First-principles data

manganese diboride (space group Pmmn) was studied in r2SCAN meta-GGA, where its manganese 3d density of states at the Fermi energy per eV per manganese atom equals 0.53 and its boron 2p density of states at the Fermi energy per eV per boron atom equals 0.042. Within r2SCAN meta-GGA, Eu2MgTaO6 (space group P2_1/c) is found to have a net magnetization of 1.30 μB/atom. NbPt9Ga2 (space group P4/mmm) was studied in r2SCAN meta-GGA, where its n(Ga 4p) per atom summed over filled states equals 2.1 and its gallium 4p band centre (filled states only, Fermi level at zero) equals -5.01 eV. Within r²SCAN+rVV10, Cs2PoO3 (space group P321) is found to have an E_above_hull of 0.0 meV/atom, a cohesion energy of 3.56 eV per atom, a mass per unit volume of 5.58 g/cm³ and a DFT+SOC formation energy of -1.390 eV per atom. Within r²SCAN with HSE06 band edges, the point defect Mo_V in tetragonal lanthanum vanadate (space group I4_1/amd) (remark: further charges may be stable) is found to have a N_unpaired (q = +1) of 0.00 and a N_unpaired (q = 0) of 1. A neutral Al vacancy in CuAu-ordered GaAlAs2 (space group P-4m2) (Al-rich) was studied in r2SCAN meta-GGA, where its ΔEf without atomic relaxation equals 4.49 eV. Within r2SCAN meta-GGA, La2MnPt4Ge3 (space group P-4m2) is found to have a mean Bader atomic volume of lanthanum of 21.0 Å3, a mean Bader atomic volume of manganese of 12.5 Å3, a mean Bader atomic volume of platinum of 23.4 Å3 and a mean Bader atomic volume of germanium of 15.7 Å3. Within r2SCAN meta-GGA, Au8In2SnPbSb4 (space group Cmmm) (shear strain of +1.5% between the [100] and [010] directions) is found to have an average nearest-neighbor distance of 2.824 Å, a shortest In nearest-neighbour distance of 2.778 Å and a d_max from In to its first coordination shell of 2.868 Å. Within HISS, Y7TaIr6Au2 (space group I4/mmm) (middle pair) is found to have a DOS within ~0.4 eV of EF of 0.454 states/eV per atom. Within r2SCAN meta-GGA, Ca2RhPd3Sb4 (space group P-4m2) is found to have a ρλ product along the least favorable axis of 45.5 ×10⁻¹⁶ Ω m². Within r²SCAN+U, BiCoSbO6 (space group P42nm) (at 600 K) is found to have a κL of 6.4 W/m-K, a kL (no isotope scattering) of 6.4 W/m-K, a lattice thermal conductivity at a crystallite size of 100 nm of 4.5 W/m-K, a lattice thermal diffusivity of 2.0 mm²/s, a CV per unit volume of 3.20 MJ/(m³ K) and a heat-capacity-weighted anharmonic phonon linewidth as a percentage of frequency of 2.7. Within r²SCAN+rVV10, La4GaSbO (space group Cmcm) is found to have a n(Ga 4p) per atom summed over filled states of 2.2, a gallium 4p band centre (filled states only, Fermi level at zero) of -1.08 eV, a n(Sb 5s) per atom summed over filled states of 1.5, an antimony 5s band centre (filled states only, Fermi level at zero) of -9.33 eV, a n(Sb 5p) per atom summed over filled states of 3.7 and an antimony 5p band centre (filled states only, Fermi level at zero) of -2.58 eV. Within r2SCAN meta-GGA, Ag9In2Ga (space group P4/mmm) is found to have an ωp of 7.92 eV, an RMS Fermi velocity of 12.1 ×10⁵ m/s, a ρ0λ product of 9.84 ×10⁻¹⁶ Ω m², a minimum plasma frequency of 7.75 eV, a maximum plasma frequency of 8.00 eV and a figure of merit ρλ along the optimal transport axis of 9.62 ×10⁻¹⁶ Ω m². trigonal selenium was studied in r²SCAN and r²SCAN+rVV10, where its largest electro-optic tensor element rij equals 11.3 pm/V, its maximum electro-optic figure of merit n³r equals 301 pm/V and its maximum electro-optic figure of merit n³r/ε (ε along the field) equals 30.3 pm/V. AuCuBr6 (space group R-3) was studied in rev-vdW-DF2 (remark: without LO-TO splitting), where its highest optical phonon frequency at Γ equals 189 cm^-1. The (110) surface of fluorite-type PtSn2 (space group Fm-3m) (ending in PtSn2 over PtSn2) was studied in r2SCAN meta-GGA, where its workfunction equals 4.52 eV.